Calculated properties

Task: estimate the MACE-MPA-0 (machine-learned potential) result for rhombohedral SrNiAuCd (R3m, #160).
Answer: unit cell volume (hexagonal axes, Z = 3) 291.0 Å³

Task: estimate the DFT-HSE06 result for tetragonal ScTa₂Fe₃ (P4/mmm, #123) (remark: doubtful).
Answer: cell volume V 97.80 Å³, number of atoms in the cell 6 and volume per atom 16.30 Å³

Q: What does DFT-r2SCAN give for orthorhombic YbFe₂Al₁₀ (Cmcm, #63)?
A: The cell volume V is 796.6 Å³, the number of formula units Z is 4 and the volume per atom is 15.32 Å³.

Q: What does DFT-r2SCAN give for ZnAlAsS (Pca21)?
A: The volume of the unit cell is 338.9 Å³ and the number of atoms in the cell is 16.

Task: estimate the DFT-PBEsol result for tetragonal Ca₂Pb₃Ge₃ (P4̄m2, #115).
Answer: conventional cell volume 193.4 Å³ and number of formula units Z 1

Q: What does optB86b-vdW give for PdPtI4 (P42/m)?
A: The volume of the unit cell (12 atoms) is 412.0 Å³.

Q: What does DFT-PBE give for orthorhombic Li₂YGa (Pmma, #51)?
A: The volume of the unit cell (8 atoms) is 181.3 Å³.

Q: What does DFT-PBEsol give for orthorhombic Ge₂Si₅C (Cmm2, #35)?
A: The unit-cell volume is 286.0 Å³ and the number of formula units Z is 2.

Task: estimate the PBE+D3(BJ) result for Zr2S3Se (Cm).
Answer: volume of the unit cell 266.4 Å³ and number of atoms in the cell 12

Q: What does DFT-PBE give for tetragonal CoPtMnNi (P4mm, #99)?
A: The volume of the conventional unit cell is 50.27 Å³ and the number of atoms in the cell is 4.

Q: What does r2SCANh give for AgSbO3 (F-43m)?
A: The unit-cell volume (80 atoms) is 1077 Å³ and the volume per atom is 13.46 Å³.

Q: What does DFT-PBE give for tetragonal ordered Hf₀.₅Ti₀.₅N (P4/mmm, #123)?
A: The unit cell volume (4 atoms) is 43.19 Å³ and the volume per atom is 10.80 Å³.

Task: estimate the DFT-r2SCAN result for triclinic BaTi₅GaN₂ (P1̄, #2).
Answer: cell volume (Z = 8) 1307 Å³ and volume per atom 18.15 Å³

Q: What does PET-MAD-S 1.6 (machine-learned potential) give for rhombohedral Ag₇Au₂Cu₆ (R3, #146)?
A: The conventional cell volume (hexagonal axes) is 736.2 Å³ and the number of formula units Z is 3.

Task: estimate the r2SCAN+D3(BJ) result for rhombohedral Mg₃AlGaSe₆ (R3m, #160).
Answer: cell volume (hexagonal axes, 33 atoms) 794.1 Å³ and volume per atom 24.06 Å³

Q: What does SevenNet-l3i5+D3(BJ) (machine-learned potential) give for Zr3S2Se4 (R3)?
A: The volume of the conventional unit cell (hexagonal axes, Z = 3) is 644.4 Å³.

Task: estimate the DFT-PBE result for trigonal CaAs₂O₆ (P3̄1m, #162).
Answer: conventional cell volume 108.1 Å³ and number of formula units Z 1

Task: estimate the DFT-r2SCAN result for TiS (P-6m2).
Answer: volume of the unit cell 29.82 Å³ and number of formula units Z 1

Task: estimate the LAK result for pyrite-type PtBi₂ (Pa3̄, #205).
Answer: volume of the conventional unit cell 335.9 Å³ and number of formula units Z 4

Task: estimate the vdW-DF-cx result for rhombohedral CaSn₂As₂ (R3̄m, #166).
Answer: volume of the unit cell (hexagonal axes, 15 atoms) 387.0 Å³ and volume per atom 25.80 Å³

Task: estimate the DFT-r2SCAN result for rhombohedral Li₂NbMoO₆ (R3, #146).
Answer: volume of the conventional unit cell (hexagonal axes, Z = 3) 311.7 Å³

Task: estimate the DFT-PBEsol result for B2 MoW (Pm-3m).
Answer: cell volume 31.05 Å³ and number of formula units Z 1

Q: What does DFT-PBEsol give for orthorhombic ordered Nb₂MoSi₀.₅Ge₁.₅ (Amm2, #38)?
A: The unit-cell volume (20 atoms) is 314.3 Å³.

Task: estimate the r2SCAN+rVV10 result for monoclinic ZrC₂N₄ (P2₁/c, #14).
Answer: unit cell volume (Z = 4) 267.4 Å³ and volume per atom 9.550 Å³